{"compound": "Pt1 Te4 Ti1", "space_group": "P2/m", "system": "pressure: 6 GPa", "method": "r2SCAN+D3(BJ)", "DOS within ~0.2 eV of EF [states/eV per atom]": 0.523}
{"compound": "Ge3 Mo1 Si1 W1", "space_group": "Cm", "method": "HSEsol", "wavenumber of the lowest-lying optical phonon at the Brillouin zone centre (negative if imaginary) [cm⁻¹]": 132.2}
{"compound": "C7 Sc4 Ta3", "space_group": "R-3m", "method": "r²SCAN", "mean atomic volume [Å3/atom]": 12}
{"compound": "defect stannite HgIn2Te4", "method": "r2SCAN+D3", "remark": "of the electrons alone, at long wavelengths", "optical index n": 3.13, "birefringence": 0.0281}
{"compound": "arsenic triselenide", "space_group": "C2/m", "system": "H interstitial, optimal growth conditions for forming the defect", "method": "r2SCAN+rVV10 with HSE06 band edges", "defect formation energy E^f for a mid-gap Fermi level [eV]": 1.35}
{"compound": "Al4 Ca1 Pd2 Sr1", "space_group": "Amm2", "method": "r²SCAN", "reflectance at 450 nm [%]": 47, "reflectance at 550 nm [%]": 44, "reflectance at 633 nm [%]": 56, "reflectance at 650 nm [%]": 58}
{"compound": "Ag2 Au1 Se4 Sn1", "space_group": "I-42m", "method": "r2SCAN+rVV10", "elastic stiffness constant C11 [GPa]": 58.6, "elastic stiffness constant C12 [GPa]": 49.9, "elastic stiffness constant C13 [GPa]": 53.2, "elastic stiffness constant C33 [GPa]": 66.7, "elastic stiffness constant C44 [GPa]": 14.9, "elastic stiffness constant C66 [GPa]": 17.3}
{"compound": "Al6 Co1 Ru5", "space_group": "Immm", "method": "r²SCAN", "Co 3d PDOS at EF (states/eV/Co atom)": 1.26, "Ru 4d PDOS at EF (states/eV/Ru atom)": 1.37, "Al 3p PDOS at EF (states/eV/Al atom)": 0.16}
{"compound": "Er7 Ni2 Te2", "space_group": "Imm2", "system": "(013) surface, spin polarization neglected", "method": "r2SCAN+rVV10", "γ_surf [J m-2]": 1.1}
{"compound": "glassy Hf–La–Zr–O–N (15.3 at.% Hf, 13.8 at.% La, 9.2 at.% Zr, 46.3 at.% O and 15.4 at.% N)", "method": "r2SCAN+rVV10", "remark": "a learned potential made the glass", "density ρ [g/cm³]": 7.29}
{"compound": "Ca1 Mg4 Si2", "space_group": "P42/mnm", "method": "r²SCAN", "interband contribution to ε2 at 3 eV": 17, "interband contribution to ε2 at 5 eV": 4.7}
{"compound": "Mn2Ge3O8", "space_group": "C2/m", "system": "at 600 K", "method": "r2SCAN+U", "lattice thermal conductivity (kL) [W/(m·K)]": 5.3, "lattice thermal conductivity κl in the absence of isotopic disorder [W/(m·K)]": 5.4, "polycrystalline lattice thermal conductivity (100 nm grain size) [W/(m·K)]": 4.1, "lattice thermal diffusivity αL [mm²/s]": 1.5, "isochoric volumetric heat capacity [MJ/(m³ K)]": 3.53, "heat-capacity-weighted anharmonic linewidth (% of frequency)": 3.8}